Simulation summary

Q: What does PBE+D3(BJ) give for AlBNAs in Pmm2?
A: The unit cell volume is 105.7 Å³, the number of formula units Z is 2 and the volume per atom is 13.21 Å³.